Calculated properties

crystal & space group & case & functional & cleavage energy [J/m^2] \\
\hline
HfPtS4 & C2/m & sheet, 2 layers & LDA & 0.27 \\
NbS₂Br₂ & C2/m & two-dimensional crystal, 2L & r2SCAN+D3(BJ) & 0.27 \\